Calculated properties

When electrons in Ag2InAlSe4 [I-4] is calculated with r2SCAN + SOC, the Seebeck coefficient at 900 K and a carrier concentration of 1e+18 cm⁻³ is -384 μV K⁻¹, the Seebeck coefficient at 900 K and a carrier concentration of 1e+19 cm⁻³ is -199 μV K⁻¹ and the Seebeck coefficient at 900 K and a carrier concentration of 1e+20 cm⁻³ is -72 μV K⁻¹. When electron transport in monoclinic Zr4Sr3BaO12 [Pm, no. 6] is calculated with r2SCAN + SOC, the Seebeck coefficient at 900 K and a carrier concentration of 1e+18 cm⁻³ is -712 μV K⁻¹, the Seebeck coefficient at 900 K and a carrier concentration of 1e+19 cm⁻³ is -514 μV K⁻¹, the Seebeck coefficient at 900 K and a carrier concentration of 1e+20 cm⁻³ is -321 μV K⁻¹ and the Seebeck coefficient at 900 K and a carrier concentration of 1e+21 cm⁻³ is -151 μV K⁻¹. When p-type carriers in rhombohedral InP3 [R-3m, no. 166] is calculated with r2SCAN + SOC (remark: The undoped crystal's own electrons and holes change the coefficient by 10 μV/K or more up to 10²¹ per cm³ at 300 K, up to 10²¹ at 600 K and up to 10²¹ at 900 K, and the second set's often at heavier doping and lower temperature too. Those values hang on the overlap, and on giving electrons and holes the same relaxation time. r2SCAN can close a real gap. HSE06 gives these bands no gap), the Seebeck coefficient at 900 K and a carrier concentration of 1e+18 cm⁻³ is 27 μV K⁻¹, the Seebeck coefficient at 900 K and a carrier concentration of 1e+19 cm⁻³ is 28 μV K⁻¹, the Seebeck coefficient at 900 K and a carrier concentration of 1e+20 cm⁻³ is 32 μV K⁻¹ and the Seebeck coefficient at 900 K and a carrier concentration of 1e+21 cm⁻³ is 55 μV K⁻¹. When p-type carriers in monoclinic HfYF7 [P21, no. 4] is calculated with r2SCAN + SOC (remark: The holes are so heavy that they may hop rather than move in bands, which the calculation assumes), the Seebeck coefficient at 900 K and a carrier concentration of 1e+18 cm⁻³ is 846 μV K⁻¹, the Seebeck coefficient at 900 K and a carrier concentration of 1e+19 cm⁻³ is 648 μV K⁻¹, the Seebeck coefficient at 900 K and a carrier concentration of 1e+20 cm⁻³ is 450 μV K⁻¹ and the Seebeck coefficient at 900 K and a carrier concentration of 1e+21 cm⁻³ is 253 μV K⁻¹. When holes in KAlTe2 [I4/mcm] is calculated with r2SCAN + SOC, the Seebeck coefficient at 900 K and a carrier concentration of 1e+18 cm⁻³ is 713 μV K⁻¹, the Seebeck coefficient at 900 K and a carrier concentration of 1e+19 cm⁻³ is 515 μV K⁻¹, the Seebeck coefficient at 900 K and a carrier concentration of 1e+20 cm⁻³ is 318 μV K⁻¹ and the Seebeck coefficient at 900 K and a carrier concentration of 1e+21 cm⁻³ is 128 μV K⁻¹. When electrons in HoH3 [P-3c1] is calculated with hybrid DFT (HSE06), the Seebeck coefficient at 900 K and a carrier concentration of 1e+18 cm⁻³ is 8 μV K⁻¹, the Seebeck coefficient at 900 K and a carrier concentration of 1e+19 cm⁻³ is -106 μV K⁻¹ and the Seebeck coefficient at 900 K and a carrier concentration of 1e+20 cm⁻³ is -141 μV K⁻¹. When electron transport in monoclinic TaScCa2O6 [P21/c, no. 14] is calculated with r2SCAN + SOC, the Seebeck coefficient at 900 K and a carrier concentration of 1e+18 cm⁻³ is -745 μV K⁻¹, the Seebeck coefficient at 900 K and a carrier concentration of 1e+19 cm⁻³ is -547 μV K⁻¹, the Seebeck coefficient at 900 K and a carrier concentration of 1e+20 cm⁻³ is -354 μV K⁻¹ and the Seebeck coefficient at 900 K and a carrier concentration of 1e+21 cm⁻³ is -181 μV K⁻¹. When electron transport in 6R-PbI2 is calculated with r2SCAN + SOC, the Seebeck coefficient at 900 K and a carrier concentration of 1e+18 cm⁻³ is -602 μV K⁻¹, the Seebeck coefficient at 900 K and a carrier concentration of 1e+19 cm⁻³ is -404 μV K⁻¹, the Seebeck coefficient at 900 K and a carrier concentration of 1e+20 cm⁻³ is -212 μV K⁻¹ and the Seebeck coefficient at 900 K and a carrier concentration of 1e+21 cm⁻³ is -56 μV K⁻¹. When electron transport in tetragonal BeCd3S4 [I-42m, no. 121] is calculated with HSE06 + SOC, the Seebeck coefficient at 900 K and a carrier concentration of 1e+18 cm⁻³ is -441 μV K⁻¹, the Seebeck coefficient at 900 K and a carrier concentration of 1e+19 cm⁻³ is -249 μV K⁻¹ and the Seebeck coefficient at 900 K and a carrier concentration of 1e+20 cm⁻³ is -93 μV K⁻¹. When electrons in BaRh2Si9 [C2/c] is calculated with r2SCAN + SOC (remark: The undoped crystal's own electrons and holes change the coefficient by 10 μV/K or more up to 10¹⁹ per cm³ at 300 K, up to 10²⁰ at 600 K and up to 10²⁰ at 900 K, and the second set's often at heavier doping and lower temperature too. Those values, of which some even have their sign reversed, hang on the gap, and on giving electrons and holes the same relaxation time. HSE06 gives these bands a gap of 0.33 eV), the Seebeck coefficient at 900 K and a carrier concentration of 1e+18 cm⁻³ is 62 μV K⁻¹, the Seebeck coefficient at 900 K and a carrier concentration of 1e+19 cm⁻³ is 51 μV K⁻¹, the Seebeck coefficient at 900 K and a carrier concentration of 1e+20 cm⁻³ is -50 μV K⁻¹ and the Seebeck coefficient at 900 K and a carrier concentration of 1e+21 cm⁻³ is -74 μV K⁻¹. When electron transport in tetragonal In2Te5 [I4/m, no. 87] is calculated with HSE06 + SOC, the Seebeck coefficient at 900 K and a carrier concentration of 1e+18 cm⁻³ is -675 μV K⁻¹, the Seebeck coefficient at 900 K and a carrier concentration of 1e+19 cm⁻³ is -478 μV K⁻¹, the Seebeck coefficient at 900 K and a carrier concentration of 1e+20 cm⁻³ is -286 μV K⁻¹ and the Seebeck coefficient at 900 K and a carrier concentration of 1e+21 cm⁻³ is -117 μV K⁻¹. We ran HSE06 + SOC on p-type carriers in tetragonal SnBe2SiP4 [I-4, no. 82] and found that its Seebeck coefficient at 900 K and a carrier concentration of 1e+18 cm⁻³ is 647 μV K⁻¹, its Seebeck coefficient at 900 K and a carrier concentration of 1e+19 cm⁻³ is 450 μV K⁻¹, its Seebeck coefficient at 900 K and a carrier concentration of 1e+20 cm⁻³ is 262 μV K⁻¹ and its Seebeck coefficient at 900 K and a carrier concentration of 1e+21 cm⁻³ is 117 μV K⁻¹.